formula	symmetry	theory	remark	result
CsZr₂(AsO₄)₃	P2₁3, no. 198	DFT (r2SCAN)	-	total spin moment per formula unit 0.00 μB
Cs₄PbMnSe₄	I-4, no. 82	DFT-PBE	-	magnetic moment per formula unit 0.00 μB
Mn₆FeGaO₂	Fm-3m, no. 225	rMS-RPBEl	another spin order may be lower	total magnetic moment 21.09 μB per formula unit
Ni₆Pt	C2/m, no. 12	DFT (r2SCAN)	-	magnetic moment 4.89 μB per formula unit
CaCuGe₃	P2/m, no. 10	DFT (r2SCAN)	-	total spin moment per formula unit 0.00 μB
β-bismuth iron oxide	Pnma, no. 62	DFT-PBEsol	not the ground state	total magnetic moment 3.39 μB/formula unit
Zr₂Ir₃Al	R-3m, no. 166	DFT (r2SCAN)	-	net magnetic moment 0.00 μB/formula unit
BaPt₂	Fd-3m, no. 227	r²SCAN+rVV10	-	total spin moment per formula unit 0.00 μB
Cr₄ZnGa	P4/nmm, no. 129	DFT (r2SCAN)	not the ground state; doubtful	total magnetic moment 0.27 μB/formula unit
ZrHCl	R-3m, no. 166	r²SCAN+rVV10	-	total spin moment 0.00 μB per formula unit
Zr₅Os₂B₈	Immm, no. 71	DFT (r2SCAN)	the magnetic order is undecided	total spin moment 0.00 μB/formula unit
IrNi₃Cu₄	Cmm2, no. 35	DFT (r2SCAN)	another spin order may be lower	magnetic moment 2.21 μB/formula unit
PtNi5	Cmmm	BLYP	-	magnetic moment 3.61 μB per formula unit
YAl₃C₃	P6₃mc, no. 186	DFT (r2SCAN)	-	total spin moment per formula unit 0.00 μB
HgCd3Se4	P-4m2	r²SCAN+rVV10	-	magnetic moment 0.00 μB/formula unit
Ir₅CoAl₄	P4/mmm, no. 123	optB88-vdW+SOC	other calculations of this phase find no net moment	total magnetic moment 2.67 μB/formula unit
copper(I) chromite	Cmcm, no. 63	TASK	-	magnetic moment 0.00 μB/formula unit
Co₄Sn	R-3m, no. 166	PBEsol+SOC	-	total spin moment 6.21 μB per formula unit
Ba₂PtP₂	Cmc2₁, no. 36	DFT-PBE	-	magnetic moment 0.00 μB per formula unit
CdSnMo₂O₆	R3, no. 146	r²SCAN+U	-	magnetic moment 0.00 μB/formula unit
Na₄AgHg₂Cd	P-4m2, no. 115	DFT (r2SCAN)	-	net magnetic moment 0.00 μB per formula unit
MgInPb₂	P4/mmm, no. 123	DFT (r2SCAN)	-	net magnetic moment 0.00 μB/formula unit
CaMnBi2	P4/nmm	DFT-PBEsol	not the ground state	magnetic moment per formula unit 3.61 μB
CrOCl	P2/c	rev-vdW-DF2	-	total magnetic moment per formula unit 0.00 μB
AgInSi2As4	I-4	r²SCAN+rVV10	-	net moment 0.00 μB/formula unit
SrMn₂SiGe	Cmcm, no. 63	DFT (r2SCAN)	another spin order may be lower	total spin moment 7.88 μB/formula unit
full-Heusler MnIr₂Si	-	PBEsol+SOC	-	magnetic moment per formula unit 4.74 μB
V₃O₂F₄	P4₂/mnm, no. 136	DFT (r2SCAN)	-	net magnetic moment 0.00 μB/formula unit
lithium tetrathiophosphate	I-42m, no. 121	r²SCANh	-	magnetic moment 0.00 μB per formula unit
Ga₃SiAsTeSe₂	P3m1, no. 156	vdW-DF3-opt2	-	magnetic moment 0.00 μB per formula unit
Cr2SbO5	I41/amd	PBE+U	another spin order may be lower	total spin moment 6.82 μB/formula unit
NdVSbO	P4/nmm, no. 129	DFT (r2SCAN)	4f moments left out	net magnetic moment per formula unit 0.00 μB